Calculated properties

## BaPt<sub>5</sub> (space group P6/mmm)
PBEsol + spin-orbit coupling results
plasma energy ħω_p along a: 3.5 eV
plasma frequency ω<sub>p</sub> along c: 4.0 eV

## monoclinic hafnium molybdate (space group C2/c), conduction electrons
r2SCAN + spin-orbit coupling results
S at carrier concentration 1e+18 cm⁻³ and T = 900 K: -758 μV K⁻¹
S at carrier concentration 1e+19 cm⁻³ and T = 900 K: -560 μV K⁻¹
S at carrier concentration 1e+20 cm⁻³ and T = 900 K: -363 μV K⁻¹
S at carrier concentration 1e+21 cm⁻³ and T = 900 K: -177 μV K⁻¹

## RbNd<sub>2</sub>CuSeS<sub>3</sub> (space group Cmcm)
r2SCAN+rVV10 results
remark: 4f levels left out
energy above the convex hull: 3 meV/atom
ρ<sub>calc</sub>: 4.97 g cm⁻³

## Cu<sub>3</sub>SnS<sub>4</sub> (space group P-43m)
r2SCAN results
ħω_p (intraband, unscreened): 2.96 eV
energy of the lowest plasmon mode: 1.26 eV
width of the transparent region above the plasmon frequency: 0.00 eV
total solar absorptance of an opaque surface: 70 %
visible light transmittance of a 10 nm film: 71 %
average interband ε₂ between 800 and 2500 nm: 3.7

## Mg<sub>7</sub>Sn (space group I4/mmm), (001) facet, MgSn termination above 2 Mg
r2SCAN results
WF: 3.9 eV

## hexagonal La2O3 (space group P-3m1), N on O's site
r2SCAN results
remark: N_O(+4) may not be converged; N_O(+3) may not be converged
metastable E(4+/3+) - E<sub>VBM</sub>: 0.91 eV

## LaPtInGa<sub>2</sub> (space group P4/nmm)
r2SCAN results
orbital-resolved DOS at E<sub>F</sub> for Ga 4p (eV⁻¹ per Ga atom): 0.28

## Al2GaAs3 (space group R3)
HSE06 results
maximum phonon frequency at Γ (simulation cell): 362.5 cm^-1

## ZnInF<sub>3</sub> (space group Pm-3m)
r2SCAN results
energy above the convex hull: 68 meV/atom
cohesive energy: 3.54 eV atom⁻¹
ρ<sub>calc</sub>: 5.65 g cm⁻³

## Ca2Bi2O7 (space group Imma), (110) surface, ending in half a plane of O over O and 2 O, from the bulk band edges
HSE06 results
surface electron affinity (EA): 6.1 eV

## SrCa<sub>2</sub>ZnN (space group P4/mmm)
r2SCAN+rVV10 results
formation energy per atom: -0.5 eV atom⁻¹

## CdAlNpO6 (space group P-31c)
r2SCAN results
⟨q<sub>Bader</sub>⟩(Cd): 1.44 e
⟨q<sub>Bader</sub>⟩(Al): 2.59 e
⟨q<sub>Bader</sub>⟩(Np): 2.92 e
⟨q<sub>Bader</sub>⟩(O): -1.16 e

## Sc<sub>12</sub>Ni<sub>6</sub>Bi (space group Im-3)
r2SCAN results
6p orbital population per Bi atom (occupied states): 4.1
occupied Bi 6p band centre relative to E<sub>F</sub>: -3.34 eV

## SrCa3Ge2 (space group Pmc21), Ge vacancy, site 2a at 0 0.36 0.76
r2SCAN with HSE06 band edges results
remark: further charges may be stable
spectral width of the emission at T = 300 K (h⁺ capture, initial q = +1): 0.22 eV

## Hf<sub>5</sub>Al<sub>3</sub>C (space group P6<sub>3</sub>/mcm), (10-12) facet
r2SCAN results
surface energy σ: 2.1 J/m^2

## FrAgS (space group Cmcm)
PBEsol results
hole conductivity effective mass (directional harmonic mean): 0.445 mₑ
G<sub>VRH</sub>: 5.86 GPa
aggregate Young's modulus Y (VRH): 15.61 GPa
Poisson's ratio (Voigt–Reuss–Hill average): 0.333
speed of sound (longitudinal, polycrystalline): 2.081 km s⁻¹

## non-crystalline B<sub>10</sub>Co<sub>70</sub>Ga<sub>20</sub>
r2SCAN results
remark: a learned potential made the glass; some cells are partly ordered
density d: 8.44 g cm⁻³

## TaPt<sub>8</sub>Al<sub>2</sub> (space group C2/m)
r2SCAN results
volume-normalised absorption cross-section of a small spherical particle in water over 400–700 nm: 10 μm²/μm³
volume-normalised absorption cross-section of a small spherical particle in water over 700–1350 nm: 4.4 μm²/μm³

## cadmium germanium phosphide chalcopyrite
r2SCAN results
static ε<sub>r</sub>: 13
experimental value: static permittivity 12.02 (chalcopyrite)

## C<sub>10</sub>H<sub>6</sub>Br<sub>2</sub>O<sub>2</sub>S<sub>3</sub> (space group P-1)
r2SCAN+rVV10 shifted to the HSE06 gap results
refractive index for 589 nm light polarised at an angle of 43° to the a-axis: 1.69
n(589 nm) at 48° from c: 2.02
refractive index at 589 nm in a direction 33° from the b axis: 2.26

## FeAs<sub>4</sub> (space group C2/m)
r2SCAN results
G: 83.6 GPa
E-modulus: 200 GPa
ν: 0.20
ρ<sub>calc</sub>: 6.52 g cm⁻³
bulk modulus (K): 109 GPa
universal anisotropy factor A<sub>U</sub>: 0.30

## W3MoSi8 (space group Cmmm)
r2SCAN results
formation energy per atom: -0.3 eV atom⁻¹

## YMn₂PaO₈ (space group C2)
r2SCAN+U results
T<sub>C</sub>: 18 K
T<sub>MF</sub>: 29 K
paramagnetic Curie temperature θ<sub>p</sub>: 29 K
magnon band width: 10 meV
spin-wave stiffness coefficient: 12 meV Å²
A<sub>ex</sub>: 0.20 pJ/m

## MnAl2O4 spinel (space group Fd-3m), (100) surface
r2SCAN+U results
surface energy σ: 1.5 J/m^2

## ScCrN<sub>2</sub> (space group R-3m)
HSE06 results
calculated bandgap energy: 2.5 eV

## α-barium pentafluoroaluminate, conduction electrons
r2SCAN + spin-orbit coupling results
S at carrier concentration 1e+18 cm⁻³ and T = 300 K: -404 μV K⁻¹
S at carrier concentration 1e+19 cm⁻³ and T = 300 K: -213 μV K⁻¹
S at carrier concentration 1e+20 cm⁻³ and T = 300 K: -69 μV K⁻¹

## WPtNi6 (space group P4/mmm)
PBEsol results
cell volume per atom: 12 Å³/atom

## CuTe<sub>2</sub>Se<sub>2</sub> (space group C2/c)
r2SCAN+rVV10 results
3d orbital population per Cu atom (occupied states): 9.7
occupied Cu 3d band centre relative to E<sub>F</sub>: -2.54 eV
5s orbital population per Te atom (occupied states): 1.9
occupied Te 5s band centre relative to E<sub>F</sub>: -11.35 eV
5p orbital population per Te atom (occupied states): 3.9
occupied Te 5p band centre relative to E<sub>F</sub>: -3.43 eV

## Pm-3m FeNi3(111) on R-3m B(10-11)
r2SCAN+rVV10 results
closest atomic contact across the interface: 2.04 Å
interface dipole: 0.28 eV

## Sc<sub>4</sub>Au<sub>3</sub>Ga (space group R-3m)
r2SCAN results
density of states at the Fermi level: 0.61 per eV per atom

## L12 Pt<sub>3</sub>In (space group Pm-3m), biaxial ε<sub>∥</sub> = +0.8%, (111) plane
LDA results
electronic density of states near the Fermi level (within about 0.2 eV): 0.730 states/eV per atom
mean Fermi velocity ⟨v<sub>F</sub>⟩: 4.053 10⁵ m/s
strain energy: 2.141 meV/atom
direction-averaged in-plane stress σ<sub>ip</sub> (positive for tension): 2.835 GPa

## Ag2Sc2TiS6 (space group P-31m)
r2SCAN results
dimensionless Fröhlich coupling strength for electrons: 0.982
binding energy of the electron polaron: 36 meV
polaron-renormalized electron effective mass: 0.83 mₑ
Fröhlich α (holes): 0.731
polaron binding energy E<sub>p</sub> (holes): 26 meV
polaron effective mass m<sub>p</sub>* (holes): 0.49 mₑ